Computed values

| Compound | Space group | Functional | Result |
|---|---|---|---|
| Cs4U(SCN)8 | P4/n | r²SCAN+rVV10 | valence-band separation Ev1 − Ev2 within the VBM spin channel 0.00 eV; energy distance to the opposite-spin VBM 1.07 eV |
| triclinic SrZnNi(PO4)2 | P-1 | r²SCAN+U | valence-band separation Ev1 − Ev2 within the VBM spin channel 0.00 eV |
| monoclinic NaPr2OsO6 | P2_1/c | r2SCAN | valence-band separation Ev1 − Ev2 within the VBM spin channel 0.00 eV |
| triclinic ReP2O7 | P-1 | r2SCAN | valence-band separation Ev1 − Ev2 within the VBM spin channel 0.00 eV |
| Sr4FeRuO8 | Cmmm | r²SCAN+U | valence-band separation Ev1 − Ev2 within the VBM spin channel 0.14 eV |
| triclinic CuSeO4·5H2O | P-1 | r²SCAN+rVV10 | valence-band separation Ev1 − Ev2 within the VBM spin channel 0.24 eV; energy distance to the opposite-spin VBM 0.62 eV |
| hexagonal Ba3Mn2HfO9 | P6_3/mmc | r²SCAN+U | valence-band separation Ev1 − Ev2 within the VBM spin channel 0.00 eV |
| monoclinic Tl2MnZr2S6 | C2/m | r²SCAN+rVV10 | valence-band separation Ev1 − Ev2 within the VBM spin channel 0.01 eV |
| orthorhombic AgNi2GaF8 | Cmmm | r²SCAN+U | valence-band separation Ev1 − Ev2 within the VBM spin channel 0.50 eV |
| monoclinic HfV2F8 | C2/m | r²SCAN+U | valence-band separation Ev1 − Ev2 within the VBM spin channel 0.01 eV |
| CoAlW2O8 | P-1 | r²SCAN+U | valence-band separation Ev1 − Ev2 within the VBM spin channel 0.12 eV |
| orthorhombic NaMgIrO4 | Imma | r2SCAN | valence-band separation Ev1 − Ev2 within the VBM spin channel 0.00 eV |
| Ag2PtF8 | C2/m | r2SCAN | valence-band separation Ev1 − Ev2 within the VBM spin channel 0.01 eV |
| orthorhombic FePO4 | Pbca | r²SCAN+U | valence-band separation Ev1 − Ev2 within the VBM spin channel 0.01 eV |
| double perovskite LiLa2ReO6 | - | r2SCAN | valence-band separation Ev1 − Ev2 within the VBM spin channel 0.00 eV |
| triclinic AgAuBr2F3 | P-1 | r2SCAN | valence-band separation Ev1 − Ev2 within the VBM spin channel 0.22 eV |